| Compound | Space group | Theory | Result |
|---|---|---|---|
| SrAuScSe3 | Pnma | DFT (r2SCAN) | unit cell volume 578.9 Å³; number of formula units Z 4 |
| tetragonal NiYbNaH₄ | I4mm | DFT (r2SCAN) | unit cell volume (Z = 2) 141.1 Å³; volume per atom 10.08 Å³ |